Compound	Symmetry	Method	Result
sodium gallium selenide NaGaSe₂	I4̄2d, #122	r²SCANh	volume of the conventional unit cell (Z = 4) 421.1 Å³
AuVO4	P-1	r²SCAN+U	cell volume V 143.8 Å³; number of atoms in the cell 12
niobium vanadium molybdenum carbide Nb₃VMoC₅	Cm, #8	PET-OMat-S (machine-learned potential)	unit cell volume (20 atoms) 216.1 Å³
tantalum nitride TaN	P6₃/mmc, #194	BEEF-vdW	unit cell volume (Z = 2) 43.19 Å³
Gd3InO	Pm-3m	DFT-PBEsol	cell volume V 108.9 Å³; number of atoms in the cell 5
SnBiSbTe₄	R3m, #160	DFT (LDA)	conventional cell volume (hexagonal axes, 21 atoms) 664.7 Å³; volume per atom 31.65 Å³
sodium mercury oxide Na₂HgO₂	I4/mmm, #139	DFT-PBE	volume of the conventional unit cell (Z = 2) 161.5 Å³
La-Cu-Zn compound La₃Cu₂Zn₄	C2/m, #12	DFT-r2SCAN	unit cell volume (Z = 2) 392.9 Å³; volume per atom 21.83 Å³
Li2BC2	I4/mmm	DFT-PBEsol	unit-cell volume 96.17 Å³; number of atoms in the cell 10
SnGeO4	I-4	r²SCAN+rVV10	unit cell volume 216.7 Å³; number of formula units Z 2
Y-Cu-Ga compound YCu₃Ga₂	P6₃/mmc, #194	DFT-r2SCAN	cell volume V (Z = 2) 192.2 Å³
Co-Ag-Cu compound CoAg₂Cu	P4/mmm, #123	EAM (force field)	unit cell volume (Z = 1) 58.32 Å³
L1₁-ordered PtCu	-	MACE-MPA-0 (machine-learned potential)	cell volume V (hexagonal axes) 83.94 Å³; number of formula units Z 3; volume per atom 13.99 Å³
scandium niobium nickel silicide ScNbNi₂Si₂	Pmn2₁, #31	DFT-r2SCAN	unit cell volume (Z = 2) 167.3 Å³; volume per atom 13.94 Å³
titanium tungsten niobium silicide TiW₂NbSi₄	Pmm2, #25	WC	conventional cell volume 118.9 Å³; number of atoms in the cell 8; volume per atom 14.87 Å³
lanthanum silver sulfide LaAgS	P4/nmm, #129	DFT-PBEsol	cell volume (Z = 2) 152.1 Å³